ordered Mg$_{0.25}$Cd$_{0.75}$Se (space group P-43m), indium substitutional on cadmium (In$_{Cd}$) by r²SCAN+rVV10 with HSE06 band edges → (+/0) defect level above the top of the valence band 2.01 eV, donor ionization energy (+/0) 0.02 eV
AgCuInGaTe$_4$ (space group I-4), vacancy on the silver sublattice (V$_{Ag}$) by DD-RSH-CAM → acceptor ionization energy (0/-) 0.03 eV, (0/-) defect level below the bottom of the conduction band 1.37 eV
Ag$_3$NbS$_4$ (space group P-43m), sulfur self-interstitial (S$_{i}$) by r²SCAN+rVV10 with HSE06 band edges (remark: further charges may be stable) → acceptor ionization energy (0/-) 2.11 eV, (0/-) defect level below the bottom of the conduction band 0.45 eV
indium vanadate (InVO$_4$) (space group Cmcm), silicon substitutional on vanadium (Si$_{V}$) by r²SCAN with HSE06 band edges (remark: further charges may be stable) → acceptor ionization energy (0/-) 1.86 eV, (0/-) defect level below the bottom of the conduction band 2.84 eV
Ag6W3O8(TeO3)4 (space group C2/c), F on O's site, site 8f at 0.08 0.12 0.95 by HSE → (+/-) defect level above the top of the valence band 2.66 eV, (+/-) defect level below the bottom of the conduction band 1.23 eV
Cu$_2$P$_7$ (space group C2/m), vacancy on the phosphorus sublattice (V$_{P}$), Wyckoff position 8j (0.02, 0.25, 0.58) by HSE (remark: further charges may be stable) → (+/0) defect level above the top of the valence band 0.49 eV, donor ionization energy (+/0) 0.80 eV, acceptor ionization energy (0/-) 1.06 eV, (0/-) defect level below the bottom of the conduction band 0.23 eV
α-Si3N4 (space group P31c), Sr on Si's site, site 6c at 0.08 0.51 0 by DD-RSH-CAM → (-/2-) defect level above the top of the valence band 3.68 eV, (-/2-) defect level below the bottom of the conduction band 3.62 eV
strontium zinc oxide (SrZnO$_2$) (space group Pnma), lithium substitutional on zinc (Li$_{Zn}$) by DD-RSH-CAM (remark: further charges may be stable) → (+/0) defect level above the top of the valence band 1.45 eV, donor ionization energy (+/0) 3.87 eV, acceptor ionization energy (0/-) 1.53 eV, (0/-) defect level below the bottom of the conduction band 3.78 eV
Ca$_3$SbBO$_3$ (space group P6$_3$/mmc), oxygen-on-antimony antisite (O$_{Sb}$) by HSE → (+/0) defect level above the top of the valence band 1.48 eV, donor ionization energy (+/0) 1.41 eV, acceptor ionization energy (0/-) 2.24 eV, (0/-) defect level below the bottom of the conduction band 0.65 eV
BaSi2-type barium digermanide, vacancy on the germanium sublattice (V$_{Ge}$), Wyckoff position 4c at (0.42, 0.25, 0.59) by DD-RSH-CAM → (2+/+) defect level above the top of the valence band 0.14 eV, (2+/+) defect level below the bottom of the conduction band 0.83 eV, (+/0) defect level above the top of the valence band 0.43 eV, donor ionization energy (+/0) 0.54 eV, acceptor ionization energy (0/-) 0.87 eV, (0/-) defect level below the bottom of the conduction band 0.10 eV
Ba$_3$As$_2$P$_4$O$_{16}$ (space group C2/c), oxygen self-interstitial (O$_{i}$) by HSE (remark: further charges may be stable) → (0/2-) defect level above the top of the valence band 2.95 eV, (0/2-) defect level below the bottom of the conduction band 3.22 eV
AgIn$_2$PSe$_2$ (space group I-4m2), vacancy on the phosphorus sublattice (V$_{P}$) by HSE (remark: further charges may be stable) → (+/0) defect level above the top of the valence band 0.85 eV, donor ionization energy (+/0) 0.01 eV
AgAlSiSe4 (space group I-4), Ag vacancy by r²SCAN+rVV10 with HSE06 band edges (remark: further charges may be stable) → acceptor ionization energy (0/-) 0.14 eV, (0/-) defect level below the bottom of the conduction band 2.80 eV
Ga3O3(PO4) (space group R3m), Si on Ga's site by HSE → (+/0) defect level above the top of the valence band 5.37 eV, donor ionization energy (+/0) 0.06 eV
Li$_4$Ca$_2$MgSi$_2$N$_6$ (space group C2/m), chromium substitutional on magnesium (Cr$_{Mg}$) by r²SCAN with HSE06 band edges (remark: further charges may be stable) → (3+/2+) defect level above the top of the valence band 0.53 eV, (3+/2+) defect level below the bottom of the conduction band 4.06 eV, (2+/+) defect level above the top of the valence band 0.61 eV, (2+/+) defect level below the bottom of the conduction band 3.98 eV, (+/0) defect level above the top of the valence band 1.47 eV, donor ionization energy (+/0) 3.12 eV
BaGeOF$_4$ (space group Pbcm), vacancy on the barium sublattice (V$_{Ba}$) by DD-RSH-CAM → (2+/-) defect level above the top of the valence band 2.91 eV, (2+/-) defect level below the bottom of the conduction band 6.39 eV, (-/2-) defect level above the top of the valence band 3.65 eV, (-/2-) defect level below the bottom of the conduction band 5.65 eV
Mg2PN3 (space group Cmc21), Si on N's site, site 8b at 0.14 0.2 0.55 by HSE → (3+/2+) defect level above the top of the valence band 0.58 eV, (3+/2+) defect level below the bottom of the conduction band 4.49 eV, (2+/+) defect level above the top of the valence band 1.15 eV, (2+/+) defect level below the bottom of the conduction band 3.91 eV, (+/0) defect level above the top of the valence band 1.53 eV, donor ionization energy (+/0) 3.54 eV
AgMg$_2$GaS$_4$ (space group I-42m), strontium substitutional on silver (Sr$_{Ag}$) by HSE → (+/0) defect level above the top of the valence band 3.20 eV, donor ionization energy (+/0) 0.06 eV
Dy(IO3)3 (space group P21/c), interstitial O by DD-RSH-CAM (remark: 4f levels left out) → (-/2-) defect level above the top of the valence band 3.78 eV, (-/2-) defect level below the bottom of the conduction band 2.54 eV
Ag$_2$SnSe$_3$ (space group Imm2), chromium substitutional on tin (Cr$_{Sn}$) by HSE → acceptor ionization energy (0/-) 0.07 eV, (0/-) defect level below the bottom of the conduction band 0.04 eV
InGaAs2 (space group I-42d), Si on Ga's site by HSE (remark: further charges may be stable) → (+/0) defect level above the top of the valence band 0.86 eV, donor ionization energy (+/0) 0.00 eV
O1-nickel dioxide (space group P-3m1), carbon substitutional on oxygen (C$_{O}$) by r²SCAN+rVV10 with HSE06 band edges (remark: further charges may be stable) → acceptor ionization energy (0/-) 1.80 eV, (0/-) defect level below the bottom of the conduction band 0.68 eV
Na$_3$Tm$_2$InSe$_6$ (space group C2/m), manganese substitutional on indium (Mn$_{In}$) by r²SCAN+rVV10 with HSE06 band edges (remark: 4f levels left out) → (+/0) defect level above the top of the valence band 0.56 eV, donor ionization energy (+/0) 1.64 eV
modified spinel magnesium orthosilicate, silicon-on-magnesium antisite (Si$_{Mg}$), Wyckoff position 8g (0.25, 0.63, 0.25) by r²SCAN with HSE06 band edges (remark: further charges may be stable) → (2+/0) defect level above the top of the valence band 4.71 eV, (2+/0) defect level below the bottom of the conduction band 1.92 eV
V$_2$O$_3$(SeO$_4$)$_2$ (space group C2/c), titanium substitutional on vanadium (Ti$_{V}$) by HSE → (3+/2+) defect level above the top of the valence band 0.02 eV, (3+/2+) defect level below the bottom of the conduction band 3.71 eV, (2+/+) defect level above the top of the valence band 1.86 eV, (2+/+) defect level below the bottom of the conduction band 1.88 eV, (+/-) defect level above the top of the valence band 2.03 eV, (+/-) defect level below the bottom of the conduction band 1.70 eV
kesterite Ag$_2$ZnSiSe$_4$, zinc-on-silicon antisite (Zn$_{Si}$) by HSE → acceptor ionization energy (0/-) 0.40 eV, (0/-) defect level below the bottom of the conduction band 1.57 eV, (-/2-) defect level above the top of the valence band 0.91 eV, (-/2-) defect level below the bottom of the conduction band 1.06 eV
CaWO4 (space group I41/a), F on O's site by r²SCAN with HSE06 band edges (remark: further charges may be stable) → (+/0) defect level above the top of the valence band 4.13 eV, donor ionization energy (+/0) 1.55 eV
Cd2Sn2AsP3 (space group C2), interstitial H by HSE → (+/0) defect level above the top of the valence band 0.97 eV, donor ionization energy (+/0) 0.00 eV
beta-gallium oxide (space group C2/m), vacancy–silicon complex (V$_{O}$–Si$_{Ga}$) by r²SCAN (remark: Si_Ga–v_O(+3) has rearranged away from the named sites) → (3+/+) defect level above the top of the valence band 2.07 eV
monoclinic hafnium oxide (space group P2$_1$/c), lutetium–fluorine complex (Lu$_{Hf}$–F$_{O}$) by PBE0 (remark: at or just beyond a band edge in HSE06) → (-/2-) defect level above the top of the valence band 6.20 eV, (-/2-) defect level below the bottom of the conduction band 0.25 eV
ZnTiF6 (space group R-3), S on F's site by r²SCAN with HSE06 band edges (remark: further charges may be stable) → (3+/+) defect level above the top of the valence band 2.97 eV, (3+/+) defect level below the bottom of the conduction band 3.57 eV, (+/0) defect level above the top of the valence band 3.46 eV, donor ionization energy (+/0) 3.08 eV, acceptor ionization energy (0/-) 4.67 eV, (0/-) defect level below the bottom of the conduction band 1.88 eV
CuInSeS (space group Cc), vacancy on the indium sublattice (V$_{In}$) by HSE → (+/-) defect level above the top of the valence band 0.07 eV, (+/-) defect level below the bottom of the conduction band 0.93 eV